First-principles data

We ran PBEsol on monoclinic K-Ag-Au-Bi compound K$_4$AgAuBi$_2$ in No. 12 and found that its cell volume (Z = 2) is 550.7 Å³ and its volume per atom is 34.42 Å³. When monoclinic Al$_2$P$_2$Se$_5$S in No. 8 is calculated with r2SCAN+D3(BJ), the cell volume is 505.1 Å³ and the number of formula units Z is 2. When monoclinic Ag$_2$HgSiOTe$_2$Se in No. 8 is calculated with SevenNet-0 (machine-learned potential), the cell volume (Z = 2) is 428.9 Å³. We ran SevenNet-l3i5 (machine-learned potential) on tetragonal RbKSc$_2$As$_2$O in No. 107 and found that its cell volume (Z = 2) is 338.4 Å³. When trigonal In$_6$P$_3$AsSb$_2$ in No. 156 is calculated with r²SCAN, the cell volume is 350.9 Å³ and the number of formula units Z is 1. When rhombohedral Co-Cu compound Co$_3$Cu in No. 166 is calculated with r²SCAN, the cell volume (hexagonal axes) is 131.4 Å³ and the number of atoms in the cell is 12. When hexagonal NaS (sodium sulfide) in No. 194 is calculated with r²SCAN, the cell volume (4 atoms) is 109.4 Å³. When orthorhombic TlAuNpS$_3$ (thallium gold neptunium sulfide) in No. 63 is calculated with r²SCAN, the cell volume is 613.0 Å³, the number of atoms in the cell is 24 and the volume per atom is 25.54 Å³. We ran GFN1-xTB (tight binding) on rhombohedral Ga$_5$P$_2$As$_2$Sb in No. 160 and found that its cell volume (hexagonal axes) is 728.7 Å³ and its number of formula units Z is 3. We ran PBE on cubic Pd$_6$Tl$_2$B (palladium thallium boride) in No. 225 and found that its cell volume (Z = 4) is 578.5 Å³ and its volume per atom is 16.07 Å³. When YInO3 in R32 is calculated with r2SCAN+D3(BJ), the cell volume (hexagonal axes, 30 atoms) is 408.0 Å³. We ran rVV10 on triclinic C$_{18}$H$_{16}$Cl$_2$N$_4$Pd in No. 2 and found that its cell volume (Z = 1) is 421.6 Å³.